First-principles data

| crystal | symmetry | case | method | density of states within about 0.4 eV of the Fermi level [states/eV per atom] |
|---|---|---|---|---|
| hexagonal Mo3C2Si | P63/mmc | Re_Mo defect (6-fold site), sublattice concentration 1/24 | r2SCAN+SOC | 0.660 |
| HfZr2NbTe8 | C2/m | - | r2SCAN+rVV10 | 0.422 |